First-principles data

La$_2$Mn$_2$O$_3$S$_2$ (space group I4/mmm)
functional: PET-OMat-S (machine-learned potential)
remark: not the ground state
cell volume V: 314.7 Å³
number of formula units Z: 2
volume per atom: 17.48 Å³

soda niter (NNaO$_3$)
functional: DFT-PBEsol
cell volume V (hexagonal axes, Z = 6): 372.2 Å³